Simulation summary

Calculations on ordered GeSe0.5Te0.5 (R-3m, #166) with PET-MAD-S 1.6 (machine-learned potential) yield a volume of the conventional unit cell (hexagonal axes) of 294.4 Å³ and a number of atoms in the cell of 12.

With PBEsol, we obtain for MgAuZn2 (I4/mmm) a volume of the conventional unit cell of 123.8 Å³ and a number of atoms in the cell of 8.

With r2SCAN+SOC, we obtain for Al7Ba2Sn (P-4m2, #115) a volume of the conventional unit cell of 245.8 Å³ and a number of formula units Z of 1.

Calculations on ordered Hf0.5Zr0.5O2 (I4_1md, #109) with r2SCAN yield a cell volume (48 atoms) of 537.6 Å³.

With r2SCAN, we obtain for LaNRu2Si (Cmcm, #63) a unit cell volume of 313.0 Å³, a number of atoms in the cell of 20 and a volume per atom of 15.65 Å³.

Calculations on Al2BiLaO6 (R3, #146) with r2SCAN+D4 yield a cell volume V (hexagonal axes, 30 atoms) of 325.8 Å³.

With r2SCAN+rVV10, we obtain for ThGeS3 (Pnma) a conventional cell volume (20 atoms) of 528.6 Å³.

With r2SCAN, we obtain for Be2MgTe3 (Cc, #9) a unit cell volume of 624.5 Å³ and a number of formula units Z of 4.

Calculations on Cu6Br5Cl (P31m) with GFN1-xTB (tight binding) yield a volume of the unit cell of 286.5 Å³ and a number of formula units Z of 1.

Calculations on Sn3Sr5 (P6_3/mcm, #193) with r2SCAN yield a unit-cell volume of 621.1 Å³, a number of atoms in the cell of 16 and a volume per atom of 38.82 Å³.

Calculations on K2SeSnTe (P2_1/m, #11) with PBEsol yield a unit cell volume (10 atoms) of 382.3 Å³ and a volume per atom of 38.23 Å³.

Calculations on beta-PtZr with r2SCAN yield a unit cell volume (2 atoms) of 37.34 Å³.